compound, symmetry, theory, result
Zr2FeCo3, R-3m, DFT-r2SCAN, shortest Fe–Co bond length 2.45 Å; shortest Zr–Co bond length 2.85 Å
C8H12Cl2N2O2, P-1, r2SCAN+rVV10, shortest C–H bond length 1.08 Å; shortest C–O bond length 1.23 Å; shortest C–N bond length 1.35 Å; shortest C–Cl bond length 1.80 Å
TaRu3, P63/mmc, DFT-r2SCAN, Ru–Ru nearest-neighbor distance 2.70 Å; shortest Ta–Ru bond length 2.70 Å
RhSr5, "Pnma, no. 62", DFT-r2SCAN, shortest Sr–Rh bond length 3.01 Å